CaLaY2In4 (R-3m)
functional: r²SCAN
volume-normalised absorption cross-section of a small spherical particle in water over 400–700 nm: 16 μm²/μm³
volume-normalised absorption cross-section of a small spherical particle in water over 700–1350 nm: 4.6 μm²/μm³

Mg2ZnTeO6 (R3)
functional: r²SCAN
remark: signs depend on the cell's orientation
SHG tensor component d33: -2.61 pm/V
SHG tensor component d11: 1.32 pm/V
SHG tensor component d31: -0.96 pm/V
SHG tensor component d22: 0.68 pm/V

Sn3S2BrCl (Cm)
functional: DFT-LDA
calculated minimum direct band gap: 0.605 eV

C15H23NO5 (P1)
functional: r2SCAN+rVV10
energy offset between the first and second valence bands: 0.80 eV